Within MACE-MPA-0 (machine-learned potential), monoclinic SnSi4Ge11 (Pm, #6) is found to have a unit cell volume of 373.1 Å³, a number of formula units Z of 1 and a volume per atom of 23.32 Å³.